Simulation summary

formula & symmetry & functional & free path beyond which half of the heat is carried at 300 K by the Boltzmann equation in r2SCAN [nm] & share of the heat-carrying phonons' scattering that is by four-phonon collisions at 300 K by the Boltzmann equation in r2SCAN [%] \\
\hline
trigonal GaLaGeH & P3m1 & r2SCAN+rVV10 & 10.5 & 8.2 \\
α-SnO & P4/nmm & r2SCAN+rVV10 & 30.0 & 5.7 \\